First-principles data

| Crystal | Space group | Theory | Result |
|---|---|---|---|
| OsOF3 | No. 87 | r²SCAN+rVV10 | volume of the conventional unit cell (Z = 8) 494.8 Å³ |
| ordered Sn0.25Si0.25Ge0.5 | No. 25 | LDA | volume of the conventional unit cell 96.83 Å³; number of atoms in the cell 4; volume per atom 24.21 Å³ |